DFT results

[r2SCAN+D3(BJ)] ordered Ga0.5Al0.5P [C2/m, No. 12], pressurized to 2 GPa: lowest optical phonon at the zone centre (negative if imaginary) = 76.01 cm⁻¹